Computed values

We ran r2SCAN+rVV10 on monoclinic NaBaSbS3 (P21/c) and found that its energy offset between the first and second valence bands is 0.04 eV. We ran DFT (r2SCAN) on rhombohedral Cs2K2BeAs2 (R-3m) and found that its reciprocal of the direction-averaged inverse hole effective mass is 1.619 mₑ. When Ir2Si (Pnma) is calculated with DFT (r2SCAN), the pressure dependence ∂νi/∂P of the highest-frequency vibration is 1.9 cm-1/GPa, the Grüneisen parameter of the highest-frequency mode is 1.57, the lowest mode Grüneisen parameter γi, excluding modes below 50 cm-1 is 1.1 and the modulus of volume elasticity is 301 GPa. We ran DFT (r2SCAN) on KLi6TaO6 (R-3m) and found that its phonon free energy at 50 K is 75 meV/atom, its phonon free energy at 100 K is 74 meV/atom, its phonon free energy at 200 K is 68 meV/atom, its phonon free energy at 298 K is 55 meV/atom, its phonon free energy at 600 K is -18 meV/atom and its phonon free energy at 1000 K is -170 meV/atom. When rhombohedral Sc4Ru2RhGa (R-3m) is calculated with DFT (r2SCAN), the avg. Bader charge (Sc) is 1.50 e, the avg. Bader charge (Ru) is -1.69 e, the avg. Bader charge (Rh) is -1.63 e and the avg. Bader charge (Ga) is -1.01 e. We ran r2SCAN+rVV10 with HSE06 band edges on Pm on Pd's site in BaPdS2 (Cmcm) (remark: further charges may be stable) and found that its number of unpaired non-4f electrons (q = +1) is 0.00 and its number of unpaired non-4f electrons (q = 0) is 1. When tetragonal V2Pd9Ag (P4/mmm) is calculated with DFT (r2SCAN), the largest spin magnetic moment in an atom-centered sphere is 1.59 μB. When MgCd2PuO6 (R3) is calculated with DFT (r2SCAN), the NN Pu–O separation is 2.07 Å, the NN Mg–O separation is 2.08 Å and the NN Cd–O separation is 2.21 Å. We ran hybrid DFT (HSE06) on the (101) surface of YOF (Pnma) (ending in Y over F, from the bulk band edges) and found that its surface IP is 6.7 eV. We ran DD-r2SCANH on monoclinic C6Cl4S4 (P21/c) (+2.4% uniaxial strain along [001], other dimensions held) and found that its calculated min. direct gap is 3.266 eV. When monoclinic CsLuGeS3 (P21/m) is calculated with r2SCAN+rVV10, the electron band mass is 0.53 mₑ. When monoclinic Mn2Al3Si3O11(OH)3 (P21/m) is calculated with HSE06+D3 (remark: D3 may have made this false; near a switch in D3), the isotropic modulus of rigidity is 88.1 GPa, the polycrystalline elastic modulus E is 221 GPa, the isotropic Poisson's ratio is 0.256, the stiffness matrix element C11 is 244 GPa, the stiffness matrix element C12 is 98.1 GPa and the stiffness matrix element C13 is 89.1 GPa.